r2SCAN meta-GGA predicts that CoAg3Al3 (space group #160) has a cell volume (hexagonal axes, Z = 3) of 327.6 Å³. r2SCAN meta-GGA gives HoNbO4 (space group #15) a volume of the unit cell of 290.9 Å³, a number of formula units Z of 4 and a volume per atom of 12.12 Å³.